Computed values

ScPdSn2 (P4/mmm), 119Sn Mössbauer spectrum
functional: DFT (r2SCAN)
δ(Sn) relative to CaSnO₃ or SnO₂: 2.09 mm/s
Sn Mössbauer ΔE_Q: -1.43 mm/s
EFG tensor eigenvalue V_zz for Sn: 16.3 ×10²¹ V/m²
EFG asymmetry (Sn): 0.58

Pd₃Sn on a 4H-SiC(000-1) substrate
functional: DFT (r2SCAN)
specific interfacial energy: 0.95 J m⁻²

melilite-type Pr₂Be₂GeO₇
functional: DFT (r2SCAN)
average Pr Bader charge: 2.26 e
average Be Bader charge: 1.76 e
average Ge Bader charge: 2.47 e
average O Bader charge: -1.50 e

Ag₂Au₆Sb (No. 65)
functional: DFT (r2SCAN)
4d orbital population per Ag atom (occupied states): 9.9
occupied Ag 4d band center relative to the Fermi level: -4.31 eV
5d orbital population per Au atom (occupied states): 9.8
occupied Au 5d band center relative to the Fermi level: -4.26 eV
5s orbital population per Sb atom (occupied states): 1.8
occupied Sb 5s band center relative to the Fermi level: -9.64 eV

Sr₂Pt₃Zn₅ (No. 72)
functional: DFT (r2SCAN)
interband ε_2 at 0.5 eV: 95
interband ε_2 at 0.75 eV: 47
interband ε_2 at 1 eV: 39
interband ε_2 at 1.25 eV: 27
interband ε_2 at 1.5 eV: 24
interband ε_2 at 2 eV: 15

C14H16N2OS (P21)
functional: r2SCAN+rVV10
average C Bader charge: 0.12 e
average H Bader charge: 0.04 e
average O Bader charge: -0.72 e
average N Bader charge: -0.94 e
average S Bader charge: 0.31 e

CdIn₂GeN₄ (No. 121), temperature: 300, grain: 20
functional: Boltzmann equation in PET-MAD, on a structure that the potential relaxed and DFT didn't
wave-like tunneling fraction of κ_L at room temperature from the Boltzmann transport equation with a machine learning potential: 0.29 %
fraction of the scattering of heat-carrying phonons arising from four-phonon (4ph) processes at room temperature in a Boltzmann transport calculation with a machine learning interatomic potential (MLIP): 6.2 %
phonon mean-free-path at a normalised accumulated thermal conductivity of 0.5 at room temperature (Peierls–Boltzmann equation, ML interatomic potential): 239.6 nm
lattice contribution to the a-axis thermal conductivity at room temperature (MLFF + BTE): 35.63 W m-1 K-1
MLIP-based phonon thermal conductivity in the b direction at room temperature from Boltzmann transport theory: 35.63 W m-1 K-1
lattice thermal conductivity κ_L in the c direction at room temperature from the phonon BTE with a machine learning interatomic potential: 32.17 W m-1 K-1

Rb₂PtCl₆ (No. 225), H interstitial
functional: DD-RSH-CAM
(0/+1) CTL above the VBM: 2.70 eV
donor ionization energy (0/+1): 2.18 eV
acceptor ionization energy (-1/0): 3.89 eV
(-1/0) CTL below the CBM: 0.99 eV

DyNi2Si2 (I4/mmm)
functional: DFT (r2SCAN)
5d orbital population per Dy atom (occupied states): 2.3
occupied Dy 5d band center relative to the Fermi level: -2.97 eV
3d orbital population per Ni atom (occupied states): 8.9
occupied Ni 3d band center relative to the Fermi level: -2.36 eV
3p orbital population per Si atom (occupied states): 3.1
occupied Si 3p band center relative to the Fermi level: -3.68 eV

Na2Ca3B5O8(SO4)2(OH)2Cl (C2/c)
functional: DFT (r2SCAN)
square root of the a-axis mean-square displacement of S at 298 K: 0.081 Å
rms vibrational amplitude of S in the b direction at 298 K: 0.088 Å
√⟨u_c²⟩ of S at 298 K: 0.084 Å
square root of the a-axis mean-square displacement of Cl at 298 K: 0.130 Å
rms vibrational amplitude of Cl in the b direction at 298 K: 0.119 Å
√⟨u_c²⟩ of Cl at 298 K: 0.125 Å

TaVTe₃ (No. 12)
functional: r2SCAN+rVV10
second-order elastic constant C11: 38.9 GPa
second-order elastic constant C12: 18.0 GPa
second-order elastic constant C13: 10.7 GPa
second-order elastic constant C22: 76.6 GPa
second-order elastic constant C23: 10.2 GPa
second-order elastic constant C33: 154 GPa

SrUO4 (R-3m), electrons
functional: r2SCAN with spin–orbit coupling
remark: The electrons are so heavy that they may hop rather than move in bands, which the calculation assumes
S at carrier concentration 1e+18 cm⁻³ and T = 600 K: -858 μV K⁻¹
S at carrier concentration 1e+19 cm⁻³ and T = 600 K: -659 μV K⁻¹
S at carrier concentration 1e+20 cm⁻³ and T = 600 K: -461 μV K⁻¹
S at carrier concentration 1e+21 cm⁻³ and T = 600 K: -261 μV K⁻¹